Calculated properties

r2SCAN meta-GGA gives AlInPSb (space group Cm) a unit cell volume (16 atoms) of 432.7 Å³ and a volume per atom of 27.04 Å³.
r2SCAN+rVV10 predicts that Br3Sr (space group Pmmn) has a unit cell volume (8 atoms) of 256.4 Å³.
HSE06 hybrid DFT predicts that BeCu2S4Si (space group I-4) has a unit cell volume (Z = 2) of 268.5 Å³.
DFT (PBEsol) predicts that C2CaCdO6 (space group R-3) has a unit cell volume (hexagonal axes) of 355.1 Å³ and a number of formula units Z of 3.
r2SCAN+rVV10 gives S6Sn2Ta (space group R-3) a unit cell volume (hexagonal axes, 27 atoms) of 612.3 Å³.
DFT (PBEsol) gives H8La2Ni5 (space group P321) a unit cell volume of 148.0 Å³, a number of atoms in the cell of 15 and a volume per atom of 9.870 Å³.
HSEsol+SOC predicts that Al4As4InSb (space group R3m) has a unit cell volume (hexagonal axes) of 741.0 Å³ and a number of formula units Z of 3.
r2SCAN meta-GGA gives AsCuLaMgP (space group Cm) a unit cell volume (Z = 6) of 642.5 Å³.
r2SCAN+rVV10 gives BrCaFeO2 (space group Cmcm) a unit cell volume of 318.6 Å³ and a number of formula units Z of 4.
DFT (PBEsol) predicts that Fe5NiPt6 (space group Cmmm) has a unit cell volume (Z = 2) of 319.8 Å³.
HSE06 hybrid DFT gives Cs5F4Cl (space group C2/m) a unit cell volume of 619.4 Å³, a number of formula units Z of 2 and a volume per atom of 30.97 Å³.
r2SCAN meta-GGA gives B4Fe4Ga (space group P-4m2) a unit cell volume (Z = 1) of 78.57 Å³ and a volume per atom of 8.730 Å³.
HSE06 hybrid DFT gives AlTi4 (space group I4/m) a unit cell volume of 167.4 Å³ and a number of formula units Z of 2.
SevenNet-0 (machine-learned potential) gives BTi (space group Pnma) a unit cell volume of 85.04 Å³, a number of formula units Z of 4 and a volume per atom of 10.63 Å³.
DFT (PBEsol) predicts that FeNbTi3 (space group C2/m) has a unit cell volume of 299.7 Å³ and a number of atoms in the cell of 20.
r2SCAN meta-GGA gives BaO5PuRb2 (space group Immm) a unit cell volume of 346.0 Å³ and a number of formula units Z of 2.